Computed values

## B2 IrAl in Pm-3m
DFT (PBEsol) results
magnetic moment: 0.00 μB/formula unit

## PdFe7 in No. 229
DFT (PBE) results
total spin moment: 18.64 μB per formula unit

## FeMgCuLaO6 in No. 7
r2SCAN+U results
magnetic moment: 0.00 μB/formula unit

## Cr3Rb3Se2S4 in No. 1
revTPSS results
remark: another spin order may be lower
magnetic moment: 9.0 μB/formula unit

## TlSr2NbO6 in P21/c
DFT (r2SCAN) results
magnetic moment: 0.00 μB per formula unit

## Be4O13S3 in No. 215
DFT (PBE) results
net moment: 0.00 μB/formula unit

## Al2GaSc3ZnO10 in No. 10
DFT (r2SCAN) results
total spin moment per formula unit: 0.00 μB

## KCs3S2 in No. 44
DFT (r2SCAN) results
net magnetic moment: 0.00 μB/formula unit